r2SCAN with spin–orbit coupling predicts that electrons in NbTa3Li4O12 (R3, No. 146) has a thermoelectric power at 900 K and a carrier density of 1e+18 cm⁻³ of -807 μV/K, a thermoelectric power at 900 K and a carrier density of 1e+19 cm⁻³ of -609 μV/K, a thermoelectric power at 900 K and a carrier density of 1e+20 cm⁻³ of -410 μV/K and a thermoelectric power at 900 K and a carrier density of 1e+21 cm⁻³ of -211 μV/K.

r2SCAN gives GaCo3Fe2 (P-3m1, No. 164) a crystal density of 8.68 g cm⁻³, an energy relative to competing phases of -5 meV per atom, a crystal binding energy relative to isolated atoms of 4.64 eV atom⁻¹ and a density of states at the Fermi energy of 0.19 per eV per atom.

r2SCAN gives BaSi3 (P63/mmc) an orbital-resolved DOS at E_F for Ba 5d (eV⁻¹ per Ba atom) of 0.27 and an orbital-resolved DOS at E_F for Si 3p (eV⁻¹ per Si atom) of 0.31.

r2SCAN predicts that hexagonal NiSb has a V_zz(Ni) of -3.02 ×10²¹ V/m², an electric field gradient asymmetry η at the nickel nucleus of 0.00, a Ni NQCC (absolute value) of 11.8 MHz, a highest zero-field quadrupole resonance frequency of the Ni nuclei of 5.92 MHz, a V_zz(Sb) of 8.86 ×10²¹ V/m² and an electric field gradient asymmetry η at the antimony nucleus of 0.00.